ordered SrSe₀.₂₅S₀.₇₅ (C2/m), substitutional chlorine impurity at the sulfur site, 2d site at (0, 0.5, 0.5), at the chemical potential limit giving the lowest defect formation energy
functional: r2SCAN+rVV10 with HSE06 band edges
defect formation energy ΔH_D,q (q = +1, E_F = E_V): -3.06 eV
defect formation energy ΔH_D,q (q = 0, E_F = E_V): 0.16 eV

BaPdSi₃ (I4mm)
functional: r2SCAN
ω_p: 5.0 eV
⟨v_F²⟩^(1/2): 0.74 ×10⁶ m/s
electron–phonon coupling-weighted log-average phonon energy ħω_log: 19 meV
Allen–Dynes root-mean-square phonon frequency ω_2: 24 meV
Eliashberg function moment 2∫ω α²F(ω) dω: 330 meV²
median phonon energy weighted by α²F(ω)/ω: 20 meV

P21/m Bi2In4S9(001) on Fddd Sc2Se3(001)
functional: r2SCAN+rVV10
work of separation per unit area: 0.82 J/m²
minimum distance across the interface d_min: 2.57 Å
interface dipole barrier: 0.21 eV

RhPdPt14 (Amm2)
functional: r2SCAN
modulus of the Rh atomic spin moment with SO coupling: 0.78 μ_B
modulus of the Pd atomic spin moment with SO coupling: 0.24 μ_B
modulus of the Pt atomic spin moment with SO coupling: 0.18 μ_B
total spin moment M_spin with spin–orbit coupling (SOC): 3.40 μB per formula unit

FeInCr₂O₈ (C2/m)
functional: r2SCAN+U shifted to the HSE06 gap
RI (long-wavelength limit): 3.30
high-frequency relative permittivity: 10.9
index of refraction at 589 nm: 1.43
long-wavelength refractive-index anisotropy: 1.026
birefringence at 589 nm: 0.812
absorption threshold for vertical transitions at α = 1 μm⁻¹: 1.09 eV

ScMnFe (Imma)
functional: r2SCAN
mean atoms-in-molecules (AIM) charge on Sc: 1.44 e
mean atoms-in-molecules (AIM) charge on Mn: -0.54 e
mean atoms-in-molecules (AIM) charge on Fe: -0.90 e

ZnNbF₆ (P312), 10 GPa
functional: PBEsol
D(E) averaged from about 0.2 eV below to about 0.2 eV above E_F: 1.202 states/eV per atom

Ta₂WRh (P4/mmm)
functional: r2SCAN
Ta-5d N(E_F) per eV per Ta atom: 0.61
W-5d N(E_F) per eV per W atom: 0.33
Rh-4d N(E_F) per eV per Rh atom: 0.62

Sc₆As₃P₂S (C2/m)
functional: r2SCAN
elastic modulus c11: 213 GPa
elastic modulus c12: 39.4 GPa
elastic modulus c13: 41.6 GPa
elastic modulus c22: 183 GPa
elastic modulus c23: 69.9 GPa
elastic modulus c33: 180 GPa

Y3Au3Bi4 (I-43d), O on Bi's site, in the growth that favours it most
functional: r2SCAN+rVV10 with HSE06 band edges
remark: further charges may be stable
ΔH_f (E_F = E_VBM + E_g/2): 3.73 eV

C4H2Ag2O4 (P21/c)
functional: r2SCAN+rVV10 shifted to the HSE06 gap
absorption threshold for vertical transitions at α = 1 μm⁻¹: 3.28 eV
calculated onset energy in excess of the band gap E_g: 0.23 eV
absorption threshold for vertical transitions at α = 10 μm⁻¹: 3.38 eV
α_dir(589 nm): 0.00 per μm
theoretical maximum power conversion efficiency of a 0.5 μm thick solar cell from direct absorption: 2.3 %

C₁₄H₁₀CdN₂O₅ (P2/c)
functional: r2SCAN+rVV10
electron occupation of the 2p subshell per nitrogen atom: 3.2
centroid of the occupied N 2p PDOS (E_VBM = 0): -4.19 eV
electron occupation of the 1s subshell per hydrogen atom: 0.6
centroid of the occupied H 1s PDOS (E_VBM = 0): -6.04 eV
electron occupation of the 4d subshell per cadmium atom: 10
centroid of the occupied Cd 4d PDOS (E_VBM = 0): -6.95 eV

ZnO/Mg0.0625Cd0.0625Zn0.875O on ZnO(10−10)
functional: HSE06+SOC
remark: this method failed a lab check: barrier for holes
valence band offset of ZnO with respect to Mg₀.₀₆₂₅Cd₀.₀₆₂₅Zn₀.₈₇₅O: 0.0342 eV

Sc4RhAu3 (Pmmm)
functional: r2SCAN
elastic modulus c11: 161 GPa
elastic modulus c12: 103 GPa
elastic modulus c13: 105 GPa
elastic modulus c22: 181 GPa
elastic modulus c23: 81.0 GPa
elastic modulus c33: 182 GPa

Ba6Mn5V2O3(PO4)(P2O7)5 (P1)
functional: r2SCAN+U
volumetric mass density: 4.17 g cm⁻³

Pd₁₅Si₈ (P6₃/m), NSP calculation
functional: r2SCAN
volume: 14.1 Å³ per atom